Boltzmann transport at a constant relaxation time (r2SCAN's bands fitted to HSE06's, with spin-orbit coupling) predicts that Ge2TeSe (R3m) (temperature: 900, bands: hse06) has a Seebeck coefficient α (no doping, 900 K) of -39 μV K⁻¹.